DFT results

Au1 Ba1 I1 O2 Sr1 (C2/m, No. 12) / GGA-PBEsol / volume of the unit cell: 621.5 Å³ / number of atoms in the cell: 24 / volume per atom: 25.90 Å³
Ge1 Ir1 Ti1 (P-6m2, No. 187) / r²SCAN / volume of the unit cell: 44.89 Å³ / number of formula units Z: 1
Ga5 Pt3 Si1 (C2/c, No. 15) / r²SCAN / volume of the unit cell: 616.0 Å³ / number of atoms in the cell: 36
Hf2Ru (P-3m1) / MACE-MPA-0 (machine-learned potential) / volume of the unit cell (Z = 2): 111.1 Å³
As1 S3 Tl3 (R3m, No. 160) / GGA-PBEsol / volume of the unit cell (hexagonal axes): 539.0 Å³ / number of formula units Z: 3
C2 In1 Sn1 Y6 (Fm-3m, No. 225) / DFT-LDA / volume of the unit cell: 883.5 Å³ / number of atoms in the cell: 40 / volume per atom: 22.09 Å³
ordered BaScAs<sub>0.5</sub>P<sub>0.5</sub> (Imma, No. 74) / r2SCAN+SOC / volume of the unit cell (24 atoms): 794.7 Å³
Cl3 Cs2 Rb1 (I4/mmm, No. 139) / GGA-PBEsol / volume of the unit cell: 471.0 Å³ / number of atoms in the cell: 12
B11 ZrAg / PET-MAD (a learned potential that was trained on r2SCAN), at its own relaxed structure and not DFT's / volume of the unit cell (Z = 2): 80.52 Å³ / volume per atom: 20.13 Å³
Pd4 S1 (P-42<sub>1</sub>c, No. 114) / r2SCAN+D3(BJ) / volume of the unit cell (Z = 2): 146.0 Å³
Ca1 Ge3 S2 Se2 (P4/mmm, No. 123) / GGA-PBEsol / volume of the unit cell (8 atoms): 171.1 Å³
CuPN2 (I-42d) / r²SCAN / volume of the unit cell (16 atoms): 152.6 Å³ / volume per atom: 9.539 Å³
Ca5 Cd1 Cu2 (I4/mcm, No. 140) / r²SCAN / volume of the unit cell: 917.4 Å³ / number of atoms in the cell: 32
C2 Fe1 Li2 O6 (P2<sub>1</sub>/c, No. 14) / HSE / volume of the unit cell (22 atoms): 284.2 Å³
B1 Ga1 In2 P4 (Pmm2, No. 25) / r2SCAN+D4 / volume of the unit cell: 161.3 Å³ / number of formula units Z: 1
Mg2 S1 Se1 (Fmmm, No. 69) / GGA-PBEsol / volume of the unit cell: 1202 Å³ / number of formula units Z: 16
Er1 Si1 Zn1 (P6<sub>3</sub>/mmc, No. 194) / r²SCAN / volume of the unit cell (6 atoms): 113.3 Å³ / volume per atom: 18.89 Å³
C<sub>16</sub>H<sub>12</sub>Cl<sub>2</sub>HgN<sub>4</sub>O<sub>2</sub> (P-1, No. 2) / r2SCAN+rVV10 / volume of the unit cell (37 atoms): 395.9 Å³
C1 Si1 Sn2 (P-6m2, No. 187) / rev-vdW-DF2 / volume of the unit cell (Z = 1): 97.38 Å³
Fe3PtNi2 (C2/m) / PET-OMat-S (machine-learned potential) / volume of the unit cell (Z = 2): 145.8 Å³
Cs2NaInBi2 (Ibam) / GGA-PBE / volume of the unit cell: 1037 Å³ / number of formula units Z: 4
B1 Hg2 Li1 Se4 (I-4, No. 82) / HSE / volume of the unit cell (Z = 2): 367.4 Å³
Br3 O1 Ta1 (Immm, No. 71) / HSE06+D3 / volume of the unit cell: 527.8 Å³ / number of formula units Z: 4
F7 Ga2 K1 (Cmmm, No. 65) / PET-MAD-S 1.6 (machine-learned potential) / volume of the unit cell (Z = 2): 242.2 Å³ / volume per atom: 12.11 Å³
PbHg4Se4Te (I-4m2) / GGA-PBEsol / volume of the unit cell: 636.2 Å³ / number of atoms in the cell: 20
LaYZn2As2O2 (P4mm) / r²SCAN / volume of the unit cell (Z = 1): 145.1 Å³ / volume per atom: 18.14 Å³
ordered Ge<sub>0.25</sub>Si<sub>0.75</sub> (P2/m, No. 10) / PET-MAD-S 1.6 (machine-learned potential) / volume of the unit cell: 166.2 Å³ / number of atoms in the cell: 8 / volume per atom: 20.77 Å³
Ca1 Hf1 La2 Zn4 (R-3m, No. 166) / MACE-MPA-0 (machine-learned potential) / volume of the unit cell (hexagonal axes, 24 atoms): 568.9 Å³ / volume per atom: 23.70 Å³
Ag1 Br6 K2 Sb1 (Fm-3m, No. 225) / GGA-PBEsol / volume of the unit cell: 1333 Å³ / number of atoms in the cell: 40
Ba2 O5 Y2 (C2/m, No. 12) / r²SCAN / volume of the unit cell: 312.7 Å³ / number of atoms in the cell: 18
Au3 Ba2 Sb4 Zn1 (P-4m2, No. 115) / r2SCAN+rVV10 / volume of the unit cell: 263.0 Å³ / number of formula units Z: 1
BaHfP2O8 (P-3m1) / DFT-LDA / volume of the unit cell: 173.3 Å³ / number of formula units Z: 1 / volume per atom: 14.44 Å³